DFT results

Crystal, Space group, Case, Method, Result
ThBeB3, P4/mbm, start: r²SCAN, G0W0 from r2SCAN, "G0W0 quasiparticle lifetime of electrons 2 eV above the Fermi level 10.7 fs; G₀W₀ IMFP for 2 eV electrons 3.4 nm; G0W0 quasiparticle lifetime of holes 2 eV below the Fermi level 5.9 fs; hole λ_inel (2 eV, G₀W₀) 2.1 nm; G₀W₀ IMFP for 5 eV electrons 0.6 nm"
monoclinic Ge1 Pd5, C2/m, -, G0W0 from r2SCAN, "G0W0 quasiparticle lifetime of electrons 2 eV above the Fermi level 8.7 fs; G₀W₀ IMFP for 2 eV electrons 5.9 nm; G₀W₀ IMFP for 5 eV electrons 1.3 nm; G0W0 quasiparticle lifetime of holes 2 eV below the Fermi level 2.6 fs; hole λ_inel (2 eV, G₀W₀) 0.4 nm"